Computed values

At the r2SCAN+rVV10 level, tetragonal TaNF₂ (P4/nmm) shows a cell volume of 91.76 Å³, a number of atoms in the cell of 8 and a volume per atom of 11.47 Å³.
At the r2SCAN level, TiNbO3(PO4) (P1) shows a cell volume of 228.4 Å³ and a number of formula units Z of 2.
According to r2SCAN, Mg2TiZn6 (P6/mmm) has a cell volume (Z = 1) of 141.6 Å³ and a volume per atom of 15.73 Å³.
At the optB86b-vdW level, rhombohedral DyLuCu₂O₄ (R-3m) shows a cell volume (hexagonal axes, 24 atoms) of 360.0 Å³.
According to PBE, orthorhombic PbZrO₃ (Amm2) has a cell volume (Z = 2) of 150.1 Å³ and a volume per atom of 15.01 Å³.
According to r2SCAN, orthorhombic Ba₂CoF₆ (Cmce) has a cell volume (Z = 4) of 542.2 Å³.
At the PBEsol level, Ti4O7Te (Pmm2) shows a cell volume (12 atoms) of 163.8 Å³.
According to rev-vdW-DF2, LuPt2Te6 (P-3m1) has a cell volume (9 atoms) of 243.9 Å³.
At the r2SCAN level, cubic Li₂PtIn (F-43m) shows a cell volume of 253.3 Å³ and a number of atoms in the cell of 16.
According to r2SCAN, cubic Co₂ZrGe (Fm-3m) has a cell volume of 219.8 Å³, a number of atoms in the cell of 16 and a volume per atom of 13.74 Å³.
According to PBEsol, monoclinic ordered Hf₁.₅Zr₀.₅N (C2/m) has a cell volume of 369.6 Å³ and a number of atoms in the cell of 24.
According to LDA, TiSnN2H2 (P4mm) has a cell volume of 61.01 Å³ and a number of formula units Z of 1.
According to PET-OMAD-S (machine-learned potential), LiGeNbO5 (Pnma) has a cell volume of 392.3 Å³ and a number of formula units Z of 4.
At the HSE06 level, ZrTaC2 (P-3m1) shows a cell volume of 142.6 Å³, a number of atoms in the cell of 12 and a volume per atom of 11.88 Å³.
According to RPBE, SnGeSi (Imma) has a cell volume (12 atoms) of 332.1 Å³.
At the HSE06+D3 level, triclinic C₂H₈ClN₅O (P-1) shows a cell volume of 324.5 Å³ and a number of atoms in the cell of 34.
According to r2SCAN+rVV10, cubic MgHg₃S₄ (P-43m) has a cell volume of 199.0 Å³, a number of formula units Z of 1 and a volume per atom of 24.87 Å³.
At the r2SCAN level, CoNi (Pm-3m) shows a cell volume of 21.92 Å³, a number of formula units Z of 1 and a volume per atom of 10.96 Å³.
According to SCAN+rVV10, trigonal TiNbSnC (P-3m1) has a cell volume (Z = 2) of 121.6 Å³.
According to MACE-MPA-0 (machine-learned potential), cubic Co₇Ag (Fm-3m) has a cell volume (Z = 4) of 379.0 Å³.
According to BEEF-vdW, tetragonal Na₂AgAsSe₄ (I-4) has a cell volume (Z = 2) of 441.4 Å³.
According to PBEsol, monoclinic ordered Ta₀.₇₅Nb₀.₂₅As (C2) has a cell volume (16 atoms) of 272.8 Å³.
At the PET-OMat-S (machine-learned potential) level, Ti4AlN4 (I4/m) shows a cell volume (Z = 2) of 188.4 Å³.
According to r2SCAN, trigonal TiCoAs₂ (P-3m1) has a cell volume (4 atoms) of 62.52 Å³ and a volume per atom of 15.63 Å³.